Computed values

Crystal	Space group	Case	Functional	Remark	Result
Cu$_{2}$SiO$_{4}$	I$\bar{4}$2d, no. 122	ε$_{biax}$ = +1.6% in the (001) plane	r2SCAN	doubtful: two programs disagree under PBEsol	c-axis lattice parameter 6.131 angstrom
Cu$_{5}$Ag$_{3}$	P4/mmm, no. 123	-	r2SCAN	-	formation energy per atom 0.05 eV/atom
Ca$_{6}$AlN$_{5}$	P6$_{3}$/mcm, no. 193	-	r²SCAN + SOC	The undoped crystal's own electrons and holes change the coefficient by 10 μV/K or more up to 10¹⁹ per cm³ at 900 K, and the second set's often at heavier doping and lower temperature too. Those values, of which some even have their sign reversed, hang on the gap, and on giving electrons and holes the same relaxation time. r2SCAN usually makes a gap too narrow	S (undoped, τ ∝ 1/DOS, 600 K) -771 μV K⁻¹; S (undoped, τ ∝ 1/DOS, 900 K) -502 μV K⁻¹
Ag2CuSbTe4	I-42m	-	r²SCAN+rVV10	-	reflectance trough wavelength 630 nm; reflectance at the dip 29 %